| formula | symmetry | system | functional | result |
|---|---|---|---|---|
| Ag$_{2}$Au$_{2}$Bi | C2/m | - | r2SCAN | zz component of the Ag electric-field-gradient tensor in its principal axis system 1.21 ×10²¹ V/m²; zz component of the Bi electric-field-gradient tensor in its principal axis system -15.7 ×10²¹ V/m²; η of the EFG at Bi 0.18; size of the Bi NMR quadrupolar coupling C$_{Q}$ 160 MHz; highest Bi NQR frequency 26.6 MHz |
| NaSn(C2O4)F·H2O | P-1 | holes | r2SCAN+SOC | peak thermoelectric power factor per relaxation time at 300 K 7.2 ×10¹⁰ W/(m K² s); peak thermoelectric power factor per relaxation time at 600 K 12 ×10¹⁰ W/(m K² s); peak thermoelectric power factor per relaxation time at 900 K 14 ×10¹⁰ W/(m K² s) |